Ca4Mg3CdAs4I4 [P-3m1] by HSE06 -> net spin moment 0.00 μ_B/atom
GaHg$_2$CuSe$_4$ [Fmm2] by HSE06 (remark: doubtful: it includes the strain energy of another functional's geometry) -> total-energy difference E − E(ordered I$\bar{4}$) 10.70 meV/atom
CrInAuTe$_3$ [Cmcm] by r2SCAN+rVV10 -> ΔH$_f$ -0.28 eV per atom
IrSnO$_4$ [Pmmm] by r2SCAN+rVV10 (remark: the magnetic order is undecided) -> largest atom-resolved magnetic moment 0.17 μ_B, saturation magnetisation μ_0M_s 0.01 T, unsigned degree of spin polarisation at E$_F$ 2 %, FM stabilisation energy against the most favourable competing order -1 meV per magnetic atom
Rh$_2$CaTeO$_6$ [R3] by r²SCAN -> electron band mass 1.50 mₑ
YAs3S6 [P21/m] by HSE06 -> calculated band gap 1.34 eV
Ti$_2$Zr$_2$C$_3$ [C2/m] by r²SCAN -> size of the Ti NMR quadrupolar coupling C$_Q$ 36.1 MHz, max. NQR freq. (Ti) 7.59 MHz
RuScY [P$\bar{6}$2m] by r²SCAN -> C$_{abs}$/V of a small sphere in water (400–700 nm) 11 μm²/μm³, C$_{abs}$/V of a small sphere in water (700–1350 nm) 4.3 μm²/μm³
Ca3Zn9In2 [Immm] by r²SCAN -> mean Ca Bader volume 14.2 Å^3, mean Zn Bader volume 20.1 Å^3, mean In Bader volume 24.4 Å^3
ZnCoF4 [C2/c] by r2SCAN+U -> E$_{hull}$ 68 meV/atom, theoretical density 5.08 g/cm^3
C16H9BCl4F2N2O [P-1] by r2SCAN+rVV10 -> calculated smallest direct gap 1.62 eV
K2HfF6 [C2/c] by r²SCAN -> spin-orbit-corrected cohesive energy E$_{coh}$ 5.15 eV per atom